First-principles data

compound; symmetry; method; calculated least direct gap [eV]
Cs2CaMnCl6; Fm-3m, No. 225; r²SCAN+U+rVV10; 4.86